First-principles data

formula, space group, case, functional, result
rutile GeO2, P42/mnm, -1.2% biaxial strain in the (001) plane, PBE+D3(BJ), strain energy Es 3.368 meV per atom; average in-plane stress (σxx + σyy)/2 (tensile > 0) -4.391 GPa
β-LiAl, -, under uniaxial strain of +3% in the [111] direction, PET-OMat-S (machine-learned potential), strain energy Es 4.830 meV per atom; uniaxial stress (tension positive) 3.071 GPa
fluorite-type PtAl2, Fm-3m, +1.6% biaxial strain in the (110) plane, SevenNet-l3i5 (machine-learned potential), strain energy Es 1.602 meV per atom; average in-plane stress (σxx + σyy)/2 (tensile > 0) 0.809 GPa
pyrite-type RuS₂, -, ε_biax = +0.75% in the (001) plane, PET-OMat-S (machine-learned potential), strain energy Es 2.235 meV per atom; average in-plane stress (σxx + σyy)/2 (tensile > 0) 3.148 GPa
wurtzite SiGe, #186, ε_biax = +3.6% in the (0001) plane, DFT-r2SCAN, strain energy Es 34.05 meV per atom; average in-plane stress (σxx + σyy)/2 (tensile > 0) 6.751 GPa
GaAs, -, ε_biax = +4.5% in the (001) plane, GFN1-xTB (tight binding), strain energy Es 22.27 meV per atom; average in-plane stress (σxx + σyy)/2 (tensile > 0) 3.109 GPa
PtCoO₂ delafossite, -, ε_biax = +4.5% in the (0001) plane, PBE+U, strain energy Es 47.87 meV per atom; average in-plane stress (σxx + σyy)/2 (tensile > 0) 15.24 GPa
hexagonal ScAuGe, #186, "-4.5% biaxial strain parallel to (0001), zero out-of-plane strain", DFT-PBEsol, strain energy Es 86.23 meV per atom; average in-plane stress (σxx + σyy)/2 (tensile > 0) -18.95 GPa